1. SrIr3Cu2 (space group P6/mmm, #191): r2SCAN (remark: metallic, and in good metals electrons carry most of the heat) bulk over shear modulus 2.54, longitudinal sound speed 4.46 km/s, transverse sound speed 2.27 km/s, mean sound speed 2.54 km/s, Debye temperature 296 K, minimum lattice thermal conductivity 0.76 W/(m K)
2. LaAu8Al4 (space group I4/mmm, #139): r2SCAN reflectance (450 nm) 56 %, reflectance (550 nm) 67 %, reflectance (633 nm) 70 %, reflectance (650 nm) 70 %
3. Sc4InC2As (space group P-6m2, #187): r2SCAN plasma frequency 4.62 eV, rms Fermi velocity 6.87 ×10⁵ m/s, resistivity times mean free path 19.2 ×10⁻¹⁶ Ω m², lowest plasma frequency 0.13 eV, highest plasma frequency 5.66 eV, resistivity times mean free path along best axis 12.8 ×10⁻¹⁶ Ω m²
4. LiV4Co2B12 (space group Immm): r2SCAN magnetic moment 0.00 μB/atom
5. GaTiSbO6 (space group P42nm, #102): r2SCAN highest polar longitudinal frequency 794 cm-1
6. Fe5B2 (space group Cmmm), (001) surface, ending in half a plane of Fe over Fe2B2: r2SCAN work function 3.83 eV
7. C18H20Cu2I2N2O4S2 (space group P-1): r²SCAN+rVV10 elastic constant (C11) 23.3 GPa, elastic constant (C12) 8.4 GPa, elastic constant (C13) 11.4 GPa, elastic constant (C22) 53.1 GPa, elastic constant (C23) 19.4 GPa, elastic constant (C33) 32.4 GPa
8. La2AuScTe5 (space group Cmc21): r²SCAN+rVV10 electron density of states mass 0.57 m_e, effective density of conduction states at 300 K 1.1e+19 per cm³, distance to the next conduction band 0.29 eV, hole mass 0.29 m_e, hole density of states mass 0.39 m_e, effective density of valence states at 300 K 6.2e+18 per cm³
9. Y2ScInN4 (space group Cmmm): PBEsol lowest optical phonon at the zone centre (negative if imaginary) 86.04 cm⁻¹
10. Ag2HgGeTe2S2 (space group Fmm2, #42): GW (G₀W₀@HSE06) calculated band gap 0.68 eV
11. CoTi2O5 (space group Cmcm): r²SCAN+U quadrupole coupling size (Ti) 10.8 MHz, highest NQR line (Ti) 2.23 MHz
12. potassium triniobate (space group P21/m, #11): HSE06 formation energy -2.72 eV/atom